First-principles data

amorphous SiO2/HfO2 gate stack with PaO_x dipole layer by r2SCAN meta-GGA (remark: a learned potential made the glass) → gate threshold voltage shift -0.263 V, thickness increase 3.32 Å, ΔE per cation vs. crystalline oxide 0.226 eV